crystal	symmetry	method	result
ZnTe	P6422	rSCAN	unit cell volume (Z = 3) 155.7 Å³
Ni$_3$PtCu$_3$	P6$_3$/m	DFT-r2SCAN	unit cell volume (Z = 2) 163.8 Å³
Rh7In	Fm-3m	r2SCAN+SOC	unit cell volume (32 atoms) 459.1 Å³
Cm2SCl4	C2/c	DFT-r2SCAN	unit cell volume 689.6 Å³; number of atoms in the cell 28; volume per atom 24.63 Å³